formula  symmetry  case  experimental value  functional  remark  result
KMnSe₂  I4̄2d, no. 122  -  -  r²SCAN  the magnetic order is undecided  largest atomic magnetic moment 3.83 μ_B; saturation magnetic polarisation Js 0.42 T; absolute value of the spin polarization at EF 100 %; energy of the lowest non-ferromagnetic order relative to the ferromagnetic state 1.8 meV per magnetic atom
Sr₃AlHO₄  I4/mcm, no. 140  (101) surface, top layer half a plane of HO₂, then Sr, O, SrAl, O, Sr, HO₂ and Sr, from the bulk band edges  -  r²SCAN  -  surface IP 5.33 eV
Al2Te5  C2/m  -  -  r2SCAN+rVV10  -  electron effective mass along [010] 0.29 m₀; me* at 12° from the (100) plane normal 0.36 m₀; electron m* at 12° relative to the c axis 2.0 m₀
NiMo  Pm3̄m, no. 221  -  -  LDA  -  formation energy from the elements 0.27 eV per atom
SnV₂O₆  C2/c, no. 15  -  -  HSE06  doubtful  effective mass of electrons 1.36 m₀
Cu2SiSe3  Cc  interstitial Cu  -  HSE06  further charges may be stable  (+1/−1) defect level above the top of the valence band 1.25 eV; (+1/−1) defect level below the bottom of the conduction band 0.14 eV
ScNbB₄  Immm, no. 71  -  -  r²SCAN  -  bulk elastic modulus 249 GPa
tetragonal Ba₂SnO₄(001) with a tetragonal Rb₂CaH₄(001) overlayer  -  -  -  r2SCAN+rVV10  -  work per unit area to separate the interface into two free surfaces 0.329 J/m2; minimum atom–atom distance between film and substrate 2.83 angstrom; dipole potential step across the interface 0.353 eV
Ca₂LaN₂  P3̄m1, no. 164  spin-orbit: if heavy  -  r²SCAN  -  line resistivity at 8 nm linewidth and 300 K (square cross-section, r2SCAN with any spin-orbit coupling correction) 37.1 uOhm cm
Tl₂NbOCl₅  I4mm, no. 107  -  -  r2SCAN+rVV10 shifted to the HSE06 gap  -  ordinary-ray index of refraction at a wavelength of 589 nm 2.15; index of refraction along c at a wavelength of 589 nm 2.10
Ba₂GaSe₄  P2₁/c, no. 14  -  -  AM05  -  mean atomic volume 30.3 Å^3/atom
melilite-type Sr₂ZnSi₂O₇  -  at 300 K  -  r²SCAN  -  frequency at which the normalised accumulated lattice thermal conductivity reaches 50% 47 cm^-1; frequency at which the normalised accumulated lattice thermal conductivity reaches 90% 160 cm^-1
W₀.₇₅Mo₀.₂₅Te₂/PtSe₂ van der Waals heterostructure  -  -  -  HSE06 with r2SCAN's spin-orbit shift  -  calculated Eg(PtSe₂) 1.74 eV; calculated Eg(Mo₀.₂₅W₀.₇₅Te₂) 1.22 eV
Sc₀.₉In₀.₁TaO₄  P2/c, no. 13  disordered solid solution  -  HSE06  -  separation between the VBM and the conduction-band edge close to wave vector (0.27, 0.5, −0.36) 6.16 eV
CaAg2RuF8  P2/m  -  -  r²SCAN  -  mean atomic volume 14.5 Å^3/atom
BiSe2  P-1  -  -  rVV10  -  mean atomic volume 30.7 Å^3/atom
amorphous As5Te80Se15  -  -  -  r2SCAN+rVV10  a learned potential made the glass; its conductivities tend to be high  Cahill-Pohl lower limit to the thermal conductivity at room temperature 0.23 W/(m·K); κ_min (Cahill-Pohl, high-T limit) 0.23 W/(m·K); longitudinal wave velocity 2.15 km/s; transverse sound velocity 1.13 km/s
Ca₂VIr₃  P6₃/mmc, no. 194  -  -  r²SCAN  -  mean atomic volume 17.5 Å^3/atom
Y₆As₃P₂Te  C2/m, no. 12  -  -  r²SCAN  -  rigidity modulus 56.9 GPa; Young's modulus E 139 GPa; Poisson's ratio (μ) 0.22; theoretical density 5.29 g/cm³; inverse volume compressibility 82.0 GPa; universal anisotropy factor AU 0.50
Li₂Cu₂IrO₆  C2/m, no. 12  -  -  r²SCAN  -  E_above_hull 60 meV atom⁻¹; energy of cohesion 4.32 eV per atom; theoretical density 6.31 g/cm³; DFT+SOC formation energy -1.139 eV per atom
Li₂PbP₂O₇  R32, no. 155  -  -  r²SCAN  -  nearest-neighbour bond length d(P–O) 1.52 angstrom; nearest-neighbour bond length d(Li–O) 1.85 angstrom; nearest-neighbour bond length d(Pb–O) 2.58 angstrom
chalcopyrite AgGaTe₂(101) with a rhombohedral GeSb₂Te₄(0001) overlayer  -  -  -  r2SCAN+rVV10  -  work per unit area to separate the interface into two free surfaces 0.237 J/m2; minimum atom–atom distance between film and substrate 2.90 angstrom; dipole potential step across the interface -0.187 eV
ScMg2Ni  Cmcm  -  -  r²SCAN  -  formation energy from the elements -0.17 eV per atom
orthorhombic HoMnO₃  -  at 600 K  -  r2SCAN+U  -  third- to second-order force ratio F3/F2 in percent at classical thermal displacements 21; four-phonon percentage of the total scattering rate of heat-carrying phonons 14; percentage contribution of tunneling to thermal conductivity 22
Cu₆FeO₈  Fm3̄m, no. 225  double counting: following, kelvin: 600  -  PBEsol+DMFT at 600 K, paramagnetic  -  Eg (DMFT, paramagnetic) 0.0 eV; maximum single-axis long-lived local moment of the paramagnetic phase from DMFT 4.80 μ_B; largest DMFT instantaneous on-site magnetic moment (z component) 4.80 μ_B
HfTi3Fe4  P4/mmm  -  -  r²SCAN  -  N(EF) 0.18 per eV per atom
α-Ga₂O₃  R3̄c, no. 167  at 300 K  Ga2O3 (β, C2/m): thermal conductivity 0.2 W/(cm K), thermal conductivity 21 W/(m K)  r²SCAN  -  κL,a 14 W/(m·K); lattice thermal conductivity along [010] 14 W/(m·K); κL along c 17 W/(m·K)
NaRuO3  Pnma  -  -  HSE06  -  calculated minimum direct band gap 1.42 eV
Sr₃ZnPtO₆  R3̄c, no. 167  -  -  r²SCAN  -  r²SCAN bandgap excluding SOC 3.09 eV
Mg₂ZrIn₄  I4/mmm, no. 139  -  -  r²SCAN  -  formation energy from the elements -0.18 eV per atom
Ra3SeS2  P-3m1  -  -  r2SCAN+rVV10 shifted to the HSE06 gap  -  n∞ 2.11; optical permittivity ε_opt 4.46; index of refraction n for 589 nm light 2.21; double refraction at long wavelengths 0.002; birefringence (λ = 589 nm) 0.002; Abbe's number 14
Sm(IO₃)₃  P2₁/c, no. 14  point defect Er_Sm, in equilibrium with the phases into which the crystal would decompose  -  r2SCAN with HSE06 band edges  -  E_form (EF at midgap) 0.17 eV